{"formula": "Ni5P4", "sg": "P63mc", "xc": "DFT (r2SCAN)", "bulk modulus B0 [GPa]": 186}